r2SCAN meta-GGA predicts that intermetallic YZrIr2Ga4 (No. 38) has a permittivity at 633 nm (ε1) of 0.54 and a permittivity at 633 nm (ε2) of 18.
r2SCAN+U shifted to the HSE06 gap predicts that TiNa3P3O9N (No. 1) has an onset of direct absorption at 1 per μm of 3.21 eV, a computed onset above band gap of 0.11 eV, an onset of direct absorption at 10 per μm of 6.24 eV, a direct absorption at 589 nm of 0.00 per μm and an efficiency of an ideal solar cell 0.5 μm thick by direct absorption of 1.0 %.